Simulation summary

Q: What does r²SCAN give for Cu2Mg7O9 [P-1]?
A: The Weiss temperature θ_W is -161 K.

Task: estimate the r2SCAN+U result for Cs2KMnF6 [I4/mmm].
Answer: Weiss temperature θ_W -0.21 K
In experiments on it, the Curie-Weiss temperature is -5 K (powder, magnetic susceptibility).

Q: What does r2SCAN+U give for Bi2CuMnO6 [C2/m]?
A: The Weiss temperature θ_W is 4.5 K.

Task: estimate the r2SCAN+U result for KNiInF6 [P-31c].
Answer: Weiss temperature θ_W -0.38 K

Q: What does r2SCAN+U give for Li2CeCoF8 [Cmmm]?
A: The Weiss temperature θ_W is -0.013 K.

Q: What does r²SCAN give for BaMn2Bi2 [I4/mmm]?
A: The Weiss temperature θ_W is -1500 K and the maximum magnon velocity v_max is 27 km s⁻¹.

Task: estimate the r2SCAN+U+rVV10 result for RbAgFe2Cl8 [C2/m].
Answer: Weiss temperature θ_W -31 K

Task: estimate the r2SCAN+U result for Ba4GdCo3O12 [Cm].
Answer: Weiss temperature θ_W -21 K